beta-gallium(III) selenide [Cc], Zn_Ga, at (0, 0.09, 0), Wyckoff 4a | HSE (remark: further charges may be stable) | (0/-) acceptor level above the valence band: 0.33 eV | (0/-) acceptor level below the conduction band: 1.78 eV
hexagonal BaGa(BO3)F2 [P63/m], Cl_O | HSE | (+/-) transition level above the valence band: 5.77 eV | (+/-) transition level below the conduction band: 1.44 eV
monoclinic ordered Ga0.75Al0.25N [Pm], H_i | r2SCAN with HSE06 band edges | (+/-) transition level above the valence band: 2.87 eV | (+/-) transition level below the conduction band: 0.85 eV
wurtzite AlAs [P63mc], Al on As's site | r2SCAN with HSE06 band edges | (2+/+) double donor level above the valence band: 0.00 eV | (2+/+) double donor level below the conduction band: 2.39 eV | (+/0) donor level above the valence band: 0.57 eV | (+/0) donor level below the conduction band: 1.82 eV | (0/-) acceptor level above the valence band: 1.06 eV | (0/-) acceptor level below the conduction band: 1.33 eV
NiAs-type magnesium telluride, Sc_Mg | r2SCAN+rVV10 with HSE06 band edges | (+/0) donor level above the valence band: 1.50 eV | (+/0) donor level below the conduction band: 0.01 eV
monoclinic SiSe2 (silicon diselenide) [P21/c], B_Si, at (0.16, 0.15, 0.28) on a 4e lattice site | r2SCAN+rVV10 with HSE06 band edges (remark: further charges may be stable) | (0/-) acceptor level above the valence band: 1.07 eV | (0/-) acceptor level below the conduction band: 2.02 eV
orthorhombic KCa4(BO3)3 [Ama2], H_i | HSE | (+/-) transition level above the valence band: 3.87 eV | (+/-) transition level below the conduction band: 2.61 eV
α-Al2O3 [R-3c], interstitial C | r2SCAN with HSE06 band edges (remark: further charges may be stable) | (0/-) acceptor level above the valence band: 4.89 eV | (0/-) acceptor level below the conduction band: 3.20 eV | (-/2-) double acceptor level above the valence band: 5.61 eV | (-/2-) double acceptor level below the conduction band: 2.48 eV